Calculated properties

Cs3Mg2GeBr9 (P-3m1); r2SCAN+rVV10; hole mass (in the ab plane): 1.2 m_e; hole mass (along c): 17 m_e
Y2WO6 (P4_2/mnm), evaluated at temperature T = 300 K; DFT-r2SCAN; lattice thermal conductivity (a): 7.9 W/(m K); lattice thermal conductivity (b): 7.9 W/(m K); lattice thermal conductivity (c): 5.9 W/(m K)